| formula | space group | functional | result |
|---|---|---|---|
| tetragonal ScTiCu4ZnGa | No. 123 | r2SCAN | main component Vzz of the EFG tensor at Sc 0.70 ×10²¹ V/m²; ηQ(Sc) 0.00; abs(CQ) for Sc 3.70 MHz; Sc NQR frequency ν_NQR (highest line) 0.793 MHz; main component Vzz of the EFG tensor at Ti -0.69 ×10²¹ V/m²; ηQ(Ti) 0.00 |
| C7H11LaN10O6 | I212121 | r2SCAN+rVV10 | band gap pressure coefficient -42.4 meV/GPa; computed band gap volume deformation potential 0.75 eV; computed logarithmic volume derivative of the minimum direct bandgap 0.51 eV; bulk modulus 17.7 GPa |